DFT results

Task: estimate the HSE result for In2CrN3 (C2/m).
Answer: unit cell volume (Z = 2) 137.0 Å³ and volume per atom 11.42 Å³

Q: What does r²SCAN give for CaAl2Si2 (P-3m1)?
A: The unit cell volume (Z = 1) is 105.2 Å³.

Task: estimate the r2SCAN+rVV10 result for SnNbO₃ (P1̄, #2).
Answer: unit cell volume 160.4 Å³ and number of atoms in the cell 10

Q: What does r2SCAN+D3(BJ) give for CuGa₃P₂S₂ (P4̄m2, #115)?
A: The unit cell volume is 155.2 Å³ and the number of formula units Z is 1.

Task: estimate the GGA-PBEsol result for Pd₂AgSn (Fm3̄m, #225).
Answer: unit cell volume (Z = 4) 261.2 Å³

Task: estimate the LDA result for LiRu₆P₄ (P6̄m2, #187).
Answer: unit cell volume 144.0 Å³ and number of formula units Z 1

Task: estimate the GGA-PBEsol result for Sn₂GeC₅ (Amm2, #38).
Answer: unit cell volume (16 atoms) 194.1 Å³

Task: estimate the PET-MAD-S 1.6 (machine-learned potential) result for BeHgS2 (P3m1).
Answer: unit cell volume 78.45 Å³ and number of formula units Z 1

Q: What does LDA give for Hf2NSe (Pmm2)?
A: The unit cell volume is 60.11 Å³ and the number of atoms in the cell is 4.

Q: What does HSE give for eta-Ti₄Fe₂O?
A: The unit cell volume (Z = 16) is 1491 Å³.

Task: estimate the r²SCAN result for MgRuAs (Pnma, #62).
Answer: unit cell volume (12 atoms) 193.2 Å³ and volume per atom 16.10 Å³

Q: What does r²SCAN give for HfSe (I4₁md, #109)?
A: The unit cell volume is 154.8 Å³, the number of formula units Z is 4 and the volume per atom is 19.35 Å³.